Computed values

1. ordered MgTe0.25S0.75 in Pmn21: r2SCAN enthalpy of formation -1.48 eV/atom
2. As1 Cu1 Mn1 O6 in P-31c: r²SCAN+U enthalpy of formation -1.24 eV/atom
3. Ca1 La2 O6 Ti1 in P21/c: r2SCAN enthalpy of formation -3.58 eV/atom
4. Ga1 Pb1 S3 Tl1 in Cmcm: r²SCAN+rVV10 enthalpy of formation -0.64 eV/atom
5. C7H6BNO2 in Fdd2: r²SCAN+rVV10 enthalpy of formation -0.29 eV/atom
6. Ca2Ag in I4/mmm: HSE06 (remark: doubtful: it includes the strain energy of another functional's geometry) enthalpy of formation -0.18 eV/atom
7. Ag1 Sb3 Te4 in I4/mmm: r²SCAN+rVV10 enthalpy of formation -0.03 eV/atom
8. Y2AsSb in R-3m: GAM enthalpy of formation -0.76 eV/atom
9. Sr2FeAuO6 in C2/m: r²SCAN+U enthalpy of formation -1.84 eV/atom
10. MgFeO2 in P4/mmm: r2SCAN enthalpy of formation -2.10 eV/atom
11. Ba3 Gd1 S6 Sc1 in R-3c: r²SCAN+rVV10 enthalpy of formation -2.47 eV/atom
12. Hf1 P4 Pd4 Zr2 in Pm: r2SCAN enthalpy of formation -1.05 eV/atom
13. FeSO4 in Pnma: r2SCAN enthalpy of formation -1.44 eV/atom [measured: FeSO4 (phase not stated): formation enthalpy = -928.4 kJ/mol (298 K)]
14. Co1 Sn1 W1 in F-43m: r2SCAN enthalpy of formation 0.39 eV/atom
15. ordered AgBS1.5Se0.5 in C2: PBEsol enthalpy of formation -0.24 eV/atom
16. H2 O2 Sr1 in Pnma: SCAN enthalpy of formation -1.98 eV/atom [measured: formation enthalpy = -959.4 kJ/mol, or -1.989 eV/atom (298 K)]
17. ordered Sr0.5Ca0.5ZnF4 in I-4: r2SCAN enthalpy of formation -3.40 eV/atom
18. Cs2 Lu2 S1 Sb2 in I4/mmm: r²SCAN+rVV10 enthalpy of formation -1.29 eV/atom
19. Ba2InGe2 in P4/mbm: r2SCAN enthalpy of formation -0.55 eV/atom
20. Ca1 Pt2 Zr1 in P4/mmm: r2SCAN enthalpy of formation -1.06 eV/atom
21. elpasolite Cs2AgBiCl6: r²SCAN+D4 enthalpy of formation -1.62 eV/atom
22. HfCo6Ge6 in P6/mmm: r2SCAN enthalpy of formation -0.17 eV/atom
23. BaZrGe3O9 in P-6c2: r2SCAN enthalpy of formation -2.48 eV/atom
24. Na2TlAs in P21/m: r2SCAN enthalpy of formation -0.41 eV/atom
25. Ce2 H1 N5 W2 in Amm2: r2SCAN enthalpy of formation -1.10 eV/atom
26. Ga12 N14 O2 Zn5 in Pm: r2SCAN enthalpy of formation -0.64 eV/atom
27. Co1 Fe12 Ge3 in Pm-3m: r2SCAN enthalpy of formation -0.03 eV/atom
28. ScW3B4 in Amm2: PBEsol enthalpy of formation -0.54 eV/atom
29. LaTi2Al4 in I4/mmm: OFR2 enthalpy of formation -0.39 eV/atom
30. Hf1 In6 Sc5 in Immm: r2SCAN enthalpy of formation -0.49 eV/atom
31. Cu1 Ga2 Rh4 Sc1 in P4/mmm: r2SCAN enthalpy of formation -0.75 eV/atom
32. Co1 O4 Zn3 in P3m1: r²SCANh enthalpy of formation -1.59 eV/atom